Calculated properties

MnPtTe2 (space group Pmma) by PBEsol => volume of the conventional unit cell (8 atoms) 164.9 Å³, volume per atom 20.62 Å³
ordered Cs0.5Na0.5CdSb (space group P-3m1, No. 164) by PBEsol => volume of the conventional unit cell (6 atoms) 188.9 Å³
Cd2SiO4 (space group Fddd, No. 70) by HSE06 => volume of the conventional unit cell (56 atoms) 706.2 Å³, volume per atom 12.61 Å³
Hf4Zn (space group Fmmm, No. 69) by PET-MAD-S 1.6 (machine-learned potential) => volume of the conventional unit cell 413.2 Å³, number of formula units Z 4